Simulation summary

Crystal & Symmetry & System & Functional & Remark & Result \\
\hline
La6CoRh2Pd & R3 & - & r2SCAN & - & lightness in the CIE L*a*b* color space 77; CIE a* 0.00; b* value 1; chroma C* 1 \\
CaYO(BO3) & Pnma & O 1s core level & HSE06 & - & binding energy relative to the valence band maximum 526.99 eV \\
CuAlTe2 (001) on a cubic CuI (100) substrate, coincidence cell 2 & - & - & r2SCAN+rVV10 & not checked against measurements & hole barrier from CuAlTe2 into CuI -0.26 eV; electron barrier from CuI into CuAlTe2 -0.23 eV \\
K2Yb2BiP & P4mm, #99 & - & r2SCAN+rVV10 & - & zz component of the Bi electric-field-gradient tensor in its principal axis system 19.5 ×10²¹ V/m²; η of the EFG at Bi 0.00; unsigned quadrupole coupling constant (QCC) of Bi 199 MHz; highest pure quadrupole resonance frequency of bismuth 33.2 MHz; zz component of the P electric-field-gradient tensor in its principal axis system 1.54 ×10²¹ V/m²; η of the EFG at P 0.00 \\